Calculated properties

Ni6SnTe2 (I4mm) by DFT-r2SCAN => volume of the unit cell 272.2 Å³, number of formula units Z 2
As4Ge5 (Pnma) by DFT-r2SCAN => volume of the unit cell (72 atoms) 2737 Å³
CoZn2Zr3 (P4/mmm) by HSEsol (remark: not the ground state; doubtful) => volume of the unit cell 102.0 Å³, number of formula units Z 1
PbSb4SnZn2 (I-4) by DFT-r2SCAN => volume of the unit cell 516.3 Å³, number of atoms in the cell 16